Simulation summary

ZnSnN2 in Ima2 was studied in LDA, where its unit cell volume equals 262.2 Å³ and its number of atoms in the cell equals 16. Within r2SCAN, CoMnZn2 in I4/mmm is found to have a unit cell volume (16 atoms) of 205.0 Å³ and a volume per atom of 12.81 Å³. AlC4NSi4 in Cmc2_1 was studied in HSE06, where its unit-cell volume equals 412.4 Å³, its number of atoms in the cell equals 40 and its volume per atom equals 10.31 Å³. TlScIn2Br6 in R-3 was studied in r2SCAN+rVV10, where its conventional cell volume (hexagonal axes) equals 1021 Å³ and its number of atoms in the cell equals 30. AlNaSe4Zn2 in I-42m was studied in r2SCAN+rVV10, where its volume of the unit cell equals 387.0 Å³, its number of formula units Z equals 2 and its volume per atom equals 24.19 Å³. Within r2SCAN, Fe3Si4 in C2/m is found to have a volume of the conventional unit cell (Z = 2) of 183.8 Å³ and a volume per atom of 13.13 Å³. HfTaV2Ge2 in P4mm was studied in r2SCAN, where its unit cell volume (6 atoms) equals 94.36 Å³ and its volume per atom equals 15.73 Å³. CO2Ti2 in I-4m2 was studied in PBEsol, where its unit cell volume equals 126.1 Å³ and its number of formula units Z equals 2. Within PET-OMat-S (machine-learned potential), ordered Ge0.75Si0.25O2 in Cmmm is found to have a conventional cell volume of 223.4 Å³ and a number of atoms in the cell of 24. Cd2MgS3 in Cmc2_1 was studied in r2SCANh, where its unit cell volume (24 atoms) equals 584.2 Å³. Within r2SCAN, KNi10Si5 in P4/m is found to have a cell volume V (Z = 4) of 885.1 Å³. Within SevenNet-l3i5 (machine-learned potential), AsIn4Sb3 in Amm2 is found to have a unit-cell volume of 557.5 Å³ and a number of formula units Z of 2. Within PBE, MoV2 in Fd-3m is found to have a conventional cell volume of 344.3 Å³, a number of formula units Z of 8 and a volume per atom of 14.34 Å³. CMoN3Zr3 in P4/mmm was studied in r2SCAN, where its volume of the unit cell (8 atoms) equals 93.90 Å³. Within r2SCAN, CuRhGeS4 in Imma is found to have a cell volume (28 atoms) of 483.3 Å³. HfSnPtTe6 in P3m1 was studied in r2SCAN+D3(BJ), where its unit cell volume equals 264.4 Å³ and its number of formula units Z equals 1. Within r2SCAN, AgS2Sb in R-3m is found to have a unit cell volume (hexagonal axes) of 255.6 Å³ and a number of atoms in the cell of 12. antiperovskite CMgNi3 was studied in revPBE, where its cell volume equals 56.75 Å³ and its number of atoms in the cell equals 5. Within PBE, InAg3O2 in Pmma is found to have a volume of the conventional unit cell (12 atoms) of 240.0 Å³. Within r2SCAN, BaHSeI in C2/m is found to have a volume of the unit cell of 572.5 Å³, a number of formula units Z of 4 and a volume per atom of 35.78 Å³. Ag5IO6 in R-3c was studied in r2SCAN+D3, where its conventional cell volume (hexagonal axes) equals 964.8 Å³ and its number of atoms in the cell equals 72. AuF8Pb in P1 was studied in r2SCAN, where its cell volume V equals 278.4 Å³ and its number of formula units Z equals 2. Within SevenNet-0+D3(BJ) (machine-learned potential), CuAg2TeS3I in Cm is found to have a unit cell volume of 375.0 Å³ and a number of atoms in the cell of 16. Within EAM (force field), Fe5Ni in Cmmm is found to have a cell volume V (Z = 2) of 140.4 Å³.